Calculated properties

monoclinic S8Sn2WZr [C2/m, No. 12]
functional: DFT (LDA)
volume of the unit cell: 521.8 Å³
number of atoms in the cell: 24